Within r²SCAN+rVV10, NiCo3Se8 (C2/m) is found to have an elastic tensor component C44 of 31.1 GPa, an elastic tensor component C55 of 15.0 GPa, an elastic tensor component C66 of 15.4 GPa, an elastic tensor component C15 of -0.5 GPa, an elastic tensor component C25 of 9.5 GPa and an elastic tensor component C35 of -10.6 GPa. In3Sn4 (C2/m) was studied in PBEsol, where its calculated electronic band gap equals 0.00 eV. Within r²SCAN+rVV10, a-GeSe (atomic ratio Ge:Se = 48:52) (remark: a learned potential made the glass; this method failed its lab check; its conductivities tend to be low) is found to have a kAF (T = 100 K) of 0.179 W/(m K), a kAF (T = 150 K) of 0.193 W/(m K), a kAF (T = 200 K) of 0.199 W/(m K), a kAF (T = 250 K) of 0.201 W/(m K), a kAF (T = 400 K) of 0.205 W/(m K) and a kAF (T = 500 K) of 0.206 W/(m K). Within r²SCAN + spin-orbit coupling, MnFe2NiN (P4/mmm) is found to have an orbital magnetic moment of nickel with spins along the a axis of 0.080 Bohr magnetons and an orbital magnetic moment of nitrogen with spins along the a axis of 0.002 Bohr magnetons. Within r²SCAN+rVV10, a film of YAg(100) on Co2B(211) is found to have a work of separation per unit area of 3.97 J/m^2, a shortest interatomic distance across the interface of 2.60 Å and a ΔΦ (YAg relative to Co2B) of -1.72 eV. P-type transport in cubic CsSnCl3 (Pm-3m) was studied in HSE06 + spin-orbit coupling, where its S (300 K, doping 1e+18 cm⁻³) equals 197 uV/K and its S (300 K, doping 1e+19 cm⁻³) equals 65 uV/K. Within r²SCAN, Sr2Ni3CuSi2 (P3m1) is found to have a ρλ along the worst axis of 366 ×10⁻¹⁶ Ω m². Within r²SCAN+U, YVF7 (P21/c) is found to have an average partial charge on yttrium by Bader partitioning of 2.45 e, an average partial charge on vanadium by Bader partitioning of 2.48 e and an average partial charge on fluorine by Bader partitioning of -0.70 e. Within r²SCAN shifted to the HSE06 gap, BaHg2ZnF8 (P2/m) is found to have a refractive index at 589 nm for light polarized at 36° to a of 1.62, a RI at 589 nm (along b) of 1.67 and a RI at 589 nm (36° from the c axis) of 1.67. SnV4Te8 (F-43m) was studied in r²SCAN+rVV10, where its occupied Te 5s band centre relative to EF equals -11.26 eV, its number of electrons in occupied 5p states per Te atom equals 4.4 and its occupied Te 5p band centre relative to EF equals -2.83 eV. GdMg3 (Fm-3m) was studied in r²SCAN, where its absorption cross section per unit volume of a small sphere in water from 400 to 700 nm equals 18 μm²/μm³ and its absorption cross section per unit volume of a small sphere in water from 700 to 1350 nm equals 4.5 μm²/μm³. PdIrGeSi (P4mm) was studied in HSE06, where its D(E) averaged from about 0.2 eV below to about 0.2 eV above EF equals 0.294 states/eV per atom and its mean carrier speed at the Fermi energy equals 6.839 10⁵ m/s. AgCuHgSnTe4 (I-4) was studied in LDA, where its V/N equals 30.6 Å³/atom. TaV2Se4S2 (P3m1) was studied in r²SCAN+rVV10, where its density of states at the Fermi level with spin-orbit coupling equals 0.25 per eV per atom. Within r²SCAN+U, Sr6BiFe(BO3)6 (R-3) is found to have a Nv at 300 K of 4.1e+20 cm^-3, an energy separation to the next valence band of the same spin of 0.22 eV and a magnitude of the VBM offset between spin channels of 0.04 eV. Within r²SCAN, cubic KCdF3 is found to have an E_form of -2.68 eV atom⁻¹. Within r²SCAN with HSE06 band edges, interstitial hydrogen in SrSiN2 (P21/c) (optimal growth conditions for forming the defect) is found to have an energy of formation for net charge +1 with the electron chemical potential at the VBM of -0.58 eV and an energy of formation for net charge -1 with the electron chemical potential at the VBM of 4.05 eV. Within r²SCAN, AgBi6O4(AsO4)4 (P-1) is found to have an average Bader volume of Ag of 15.8 Å3, an average Bader volume of Bi of 19.0 Å3, an average Bader volume of As of 7.8 Å3 and an average Bader volume of O of 14.4 Å3. Within r²SCAN, TbCuS2 (P21/c) (evaluated at temperature T = 300 K) is found to have a wavenumber below which vibrational modes carry 50% of the heat current of 39 1/cm and a wavenumber below which vibrational modes carry 90% of the heat current of 102 1/cm. Zn4Sn5Bi6Te (F-43m) was studied in r²SCAN+rVV10, where its V/N equals 33.3 Å³/atom. Within r²SCAN, Mg3Rh2Si3 (Pnma) is found to have a D(EF) of 0.39 per eV per atom. Within MPB, on r²SCAN with the gap of HSE06, TiSnO4 (Cmmm) is found to have a shortest wavelength with anomalous dispersion in a waveguide of 643 nm. CaYIO6 (P-31c) was studied in r²SCAN, where its magnitude of e²qQ/h at the O site equals 8.68 MHz and its highest-frequency O NQR line equals 2.59 MHz. Within r²SCAN, Ti4Mn6AlGe (Amm2) is found to have a density of 5.90 g cm⁻³, an energy of cohesion of 4.05 eV atom⁻¹ and an electronic density of states at the Fermi level N(EF) of 0.80 per eV per atom. Within HSE06, Ag on In's site in AgInSeS (Cc) is found to have a transition level ε(0/-) measured from the VBM of 0.40 eV, a transition level ε(0/-) measured down from the CBM of 0.82 eV, a transition level ε(-/2-) measured from the VBM of 0.94 eV and a transition level ε(-/2-) measured down from the CBM of 0.29 eV. Within r²SCAN, the 193Ir nuclear gamma resonance (NGR) spectrum of SrNiIrCu (R3m) is found to have a chemical isomer shift of Ir relative to iridium metal of 1.22 mm/s. The (012) surface of Ni4Pd5 (Immm) was studied in r²SCAN+rVV10, where its E_vac − EF equals 4.66 eV. Within r²SCAN+rVV10, Fm-3m Ca(110) on P21/c MoO2(10-1), fit 2 is found to have a work of separation per unit area of 2.70 J/m^2, a shortest interatomic distance across the interface of 2.19 Å and a ΔΦ (Ca relative to MoO2) of -1.89 eV. Within r²SCAN+rVV10, a film of Ag(111) on Pt2Si3(0001) is found to have a work of separation per unit area of 2.12 J/m^2, a shortest interatomic distance across the interface of 2.61 Å and a ΔΦ (Ag relative to Pt2Si3) of 0.01 eV. Zr3TiZn2 (Cmmm) was studied in r²SCAN, where its magnetic moment per atom equals 0.00 μB/atom. C4H4N2O10V4Zn (Cmcm) was studied in r²SCAN+rVV10, where its first-neighbor distance r(C–H) equals 1.08 Å, its first-neighbor distance r(C–N) equals 1.33 Å, its first-neighbor distance r(V–O) equals 1.63 Å and its first-neighbor distance r(Zn–O) equals 2.06 Å. Tl3NbO4 (Imm2) was studied in r²SCAN, where its effective electron mass in the a direction equals 0.54 m0, its effective electron mass in the b direction equals 0.56 m0 and its effective mass of electrons along the crystallographic c axis equals 3.4 m0.